formula	space group	functional	result
magnesium plutonium bromide (MgPuBr₄)	P2/m, monoclinic	r2SCAN+rVV10	in-plane effective mass of holes 6.9 mₑ; valence-band density-of-states effective mass 10 mₑ; VB effective density of states at 300 K 8.5e+20 cm^-3; separation of the two highest valence bands in the VBM spin channel 0.06 eV
Tl2Co3F8	C2/m	r2SCAN+U+rVV10	in-plane effective mass of holes 5.2 mₑ; valence-band density-of-states effective mass 2.6 mₑ; VB effective density of states at 300 K 1.1e+20 cm^-3; separation of the two highest valence bands in the VBM spin channel 0.16 eV; absolute VBM↑–VBM↓ separation 0.65 eV
magnesium iron chloride (Mg₅FeCl₁₂)	C2/m, monoclinic	r2SCAN+U+rVV10	in-plane effective mass of holes 7.2 mₑ; valence-band density-of-states effective mass 5.4 mₑ; VB effective density of states at 300 K 3.1e+20 cm^-3; separation of the two highest valence bands in the VBM spin channel 1.07 eV; absolute VBM↑–VBM↓ separation 0.71 eV